With r2SCAN meta-GGA, we obtain for Cs4Sn3PbSb4 (P3m1) (-1.6% biaxial strain in the (10-10) plane) a calculated smallest direct gap of 0.542 eV.
Calculations on orthorhombic C4H4AgN3O2 (Pca2_1, No. 29) with r²SCAN+rVV10 yield an energy above hull of 250 meV/atom, a cohesive energy of 4.78 eV/atom and a density of 2.76 g/cm³.
Calculations on the Nb_Li defect in ilmenite-type LiNbO3 (R-3, No. 148) with HSE06 hybrid DFT (remark: further charges may be stable) yield a transition level above valence band (+4/+3) of 3.52 eV, a transition level below conduction band (+4/+3) of 1.98 eV, a transition level above valence band (+3/+2) of 4.07 eV, a transition level below conduction band (+3/+2) of 1.43 eV, a transition level above valence band (+2/-2) of 4.39 eV and a transition level below conduction band (+2/-2) of 1.11 eV.
With a hydrogen-like model (on r²SCAN+rVV10's band mass), we obtain for interstitial Li in Bi2Te3 (C2/m) (remark: a hydrogen-like estimate) a defect's donor level, below the conduction-band bottom of 0.00 eV and a defect's deepest level, from the nearer band edge of 0.00 eV.
With r²SCAN+rVV10, we obtain for orthorhombic C2H6KN4O4P (Fdd2, No. 43) a field gradient Vzz (K) of -1.01 ×10²¹ V/m², a field gradient's asymmetry (K) of 0.06, a quadrupole coupling size (K) of 1.47 MHz, a highest NQR line (K) of 0.737 MHz, a field gradient Vzz (C) of 2.87 ×10²¹ V/m² and a field gradient's asymmetry (C) of 0.26.
Calculations on orthorhombic Si3O4 (Pbam, No. 55) with AM05 yield a density of states within about 0.4 eV of the Fermi level of 0.089 states/eV per atom.
With r²SCAN with spin–orbit coupling, we obtain for n-type conduction in rhombohedral Ag3AsO4 (R3c, No. 161) (remark: The undoped crystal's own electrons and holes change the coefficient by 10 μV/K or more up to 10¹⁹ per cm³ at 600 K and up to 10¹⁹ at 900 K, and the second set's often at heavier doping and lower temperature too. Those values hang on the gap, and on giving electrons and holes the same relaxation time. r2SCAN usually makes a gap too narrow. HSE06 gives these bands a gap of 1.40 eV) a Seebeck coefficient at 300 K (doping 1e+18 per cm³) of -389 μV/K, a Seebeck coefficient at 300 K (doping 1e+19 per cm³) of -199 μV/K and a Seebeck coefficient at 300 K (doping 1e+20 per cm³) of -60 μV/K.
Calculations on rhombohedral La2Rh7 (R-3m, No. 166) with r2SCAN meta-GGA yield a colour CIELAB (L*) of 84, a colour CIELAB (a*) of 1, a colour CIELAB (b*) of 3 and a colour CIELAB (C*) of 3.
Calculations on monoclinic La2Pt2Al (C2/c, No. 15) with r2SCAN meta-GGA yield a states at the Fermi level per eV per atom of its element (La 5d) of 0.85, a states at the Fermi level per eV per atom of its element (La 4f) of 0.092, a states at the Fermi level per eV per atom of its element (Pt 5d) of 0.19 and a states at the Fermi level per eV per atom of its element (Al 3p) of 0.48.
With r2SCAN meta-GGA, we obtain for triclinic CsCO2N4 (P-1, No. 2) a hole mass (at 16° from b) of 15 m_e, a hole mass (at 3° from the normal to the ab plane) of 21 m_e and a hole mass (at 18° from the normal to the bc plane) of 29 m_e.
With r²SCAN+rVV10, we obtain for monoclinic In2Se5 (Cc, No. 9) a bulk over shear modulus of 2.10, a longitudinal sound speed of 2.54 km/s, a transverse sound speed of 1.37 km/s, a mean sound speed of 1.53 km/s, a Debye temperature of 150 K and a minimum lattice thermal conductivity of 0.32 W/(m K).
With r2SCAN meta-GGA, we obtain for trigonal RbAg2FeV2O8 (P-3, No. 147) (remark: not the ground state) a calculated widest gap near the Fermi level of 1.614 eV and a calculated gap between filled and empty levels of 1.614 eV.
Calculations on monoclinic CsRb3KHg (P2_1/m, No. 11) with r2SCAN meta-GGA yield a sizes of spin moments (with spin-orbit coupling, Hg) of 0.16 μB.
With r²SCAN+U+rVV10, we obtain for trigonal PbInCrCl6 (P312, No. 149) an electron mass (in the ab plane) of 3.4 m_e and an electron mass (along c) of 3.2 m_e.
With r²SCAN+U+rVV10, we obtain for triclinic Tl2CrSnBr6 (P-1, No. 2) a nearest neighbours (Cr–Br) of 2.55 Å, a nearest neighbours (Sn–Br) of 2.92 Å and a nearest neighbours (Tl–Br) of 3.33 Å.
With r²SCAN+U, we obtain for monoclinic PbV6O11 (C2/m, No. 12) a plasma frequency of 0.35 eV, a rms Fermi velocity of 0.95 ×10⁵ m/s, a resistivity times mean free path of 412 ×10⁻¹⁶ Ω m², a lowest plasma frequency of 0.04 eV, a highest plasma frequency of 0.58 eV and a resistivity times mean free path along best axis of 154 ×10⁻¹⁶ Ω m².
With r2SCAN meta-GGA, we obtain for tetragonal Sr3GeO5 (P4/ncc, No. 130) a field gradient Vzz (Ge) of -3.02 ×10²¹ V/m², a field gradient's asymmetry (Ge) of 0.00, a quadrupole coupling size (Ge) of 14.3 MHz and a highest NQR line (Ge) of 2.39 MHz.
With r2SCAN meta-GGA, we obtain for the (100) surface plane of monoclinic Cu13Ta6Nb6O36 (C2/m, No. 12) a surface energy of 0.83 J/m2.
With r2SCAN meta-GGA, we obtain for the (100) surface plane of Heusler MgNi2In (Fm-3m, No. 225) (outermost layer a half layer of Ni, subsurface MgIn) a work function of 4.19 eV.
With r²SCAN with spin–orbit coupling, we obtain for monoclinic Sn4TeS3 (Pm, No. 6) (remark: The undoped crystal's own electrons and holes change the coefficient by 10 μV/K or more up to 10¹⁸ per cm³ at 600 K and up to 10¹⁹ at 900 K, and the second set's often at heavier doping and lower temperature too. Those values hang on the gap, and on giving electrons and holes the same relaxation time. r2SCAN usually makes a gap too narrow. HSE06 gives these bands a gap of 0.66 eV) a undoped Seebeck coefficient with scattering by density of states (300 K) of 116 μV/K, a undoped Seebeck coefficient with scattering by density of states (600 K) of 244 μV/K and a undoped Seebeck coefficient with scattering by density of states (900 K) of 223 μV/K.
With r2SCAN meta-GGA, we obtain for GdRuSi (P4/nmm) a site moments (Gd) of 7.23 μB.
Calculations on the cubic RbBr(100)/tetragonal Bi2OS2(001) interface with r²SCAN+rVV10 yield a work of separation of 0.241 J/m², a shortest distance across of 3.42 Å and an interface dipole of -0.478 eV.
With r2SCAN meta-GGA, we obtain for W8CoNi (P4/m) (1 + 1 superlattice) a calculated band gap of 0.00 eV.
Calculations on trigonal CaZn2P2 (P-3m1, No. 164) with r²SCAN with spin–orbit coupling (remark: The undoped crystal's own electrons and holes change the coefficient by 10 μV/K or more up to 10¹⁸ per cm³ at 900 K, and the second set's often at heavier doping and lower temperature too. Those values hang on the gap, and on giving electrons and holes the same relaxation time. r2SCAN usually makes a gap too narrow. HSE06 gives these bands a gap of 1.51 eV) yield a undoped conductivity over relaxation time (600 K) of 0.00021 ×10¹⁸ per Ω m s and a undoped conductivity over relaxation time (900 K) of 0.014 ×10¹⁸ per Ω m s.
With r²SCAN+rVV10 shifted to the HSE06 gap, we obtain for MgTe (R-3m) a refractive index at 589 nm (across c) of 2.32 and a refractive index at 589 nm (along c) of 2.28.
Calculations on orthorhombic Li3Mg2NbO6 (Fddd, No. 70) with r2SCAN meta-GGA yield an electron density of states mass of 2.1 m_e, an effective density of conduction states at 300 K of 7.8e+19 per cm³, a distance to the next conduction band of 0.02 eV, a hole mass of 1.9 m_e, a hole density of states mass of 7.1 m_e and an effective density of valence states at 300 K of 4.8e+20 per cm³.
Calculations on monoclinic Ba3WO6 (C2/m, No. 12) with r2SCAN meta-GGA yield a bulk over shear modulus of 4.05, a longitudinal sound speed of 4.44 km/s, a transverse sound speed of 1.91 km/s, a mean sound speed of 2.16 km/s, a Debye temperature of 251 K and a minimum lattice thermal conductivity of 0.70 W/(m K).
With r2SCAN meta-GGA, we obtain for orthorhombic LaYNi8Ge2 (Immm, No. 71) a formation energy of -0.45 eV/atom.
Calculations on the Si_S defect in olivine-type Mg2SiS4 (Wyckoff position 8d at (0.17, 0.52, 0.25)) with HSE06 hybrid DFT (remark: further charges may be stable) yield a transition level above valence band (+4/+2) of 0.61 eV, a transition level below conduction band (+4/+2) of 3.42 eV, a transition level above valence band (+2/+1) of 1.55 eV, a transition level below conduction band (+2/+1) of 2.47 eV, a transition level above valence band (+1/0) of 1.96 eV and a transition level below conduction band (+1/0) of 2.07 eV.
With r²SCAN with HSE06 band edges, we obtain for the Se_P defect in pyrite-type PtP2 (remark: further charges may be stable) a transition level above valence band (+1/0) of 1.55 eV and a transition level below conduction band (+1/0) of 0.13 eV.
Calculations on AsSbSeTe2 (C2) (at 2 GPa) with DFT (PBEsol) yield a longest distance from Se to its first shell of neighbours of 2.701 Å and a change in volume of -6.545 %.
Calculations on the (100) surface plane of orthorhombic TlAgS (Pnma, No. 62) (outermost layer a half layer of Tl, subsurface S) with r2SCAN meta-GGA yield a surface energy of 0.22 J/m2.